We ran HSE06 + spin-orbit coupling on TlSe-type In0.5Ga0.5Te and found that its thermoelectric power of the undoped crystal at 300 K with density-of-states scattering is 69 uV/K, its thermoelectric power of the undoped crystal at 600 K with density-of-states scattering is 41 uV/K and its thermoelectric power of the undoped crystal at 900 K with density-of-states scattering is 27 uV/K.

We ran r²SCAN + spin-orbit coupling on SrIn in Fdd2 (remark: The undoped crystal's own electrons and holes change the coefficient by 10 μV/K or more up to 10²⁰ per cm³ at 300 K, up to 10²¹ at 600 K and up to 10²¹ at 900 K, and the second set's often at heavier doping and lower temperature too. Those values, of which some even have their sign reversed, hang on the overlap, and on giving electrons and holes the same relaxation time. r2SCAN can close a real gap. HSE06 gives these bands no gap) and found that its thermoelectric power of the undoped crystal at 300 K with density-of-states scattering is -30 uV/K, its thermoelectric power of the undoped crystal at 600 K with density-of-states scattering is -52 uV/K and its thermoelectric power of the undoped crystal at 900 K with density-of-states scattering is -59 uV/K.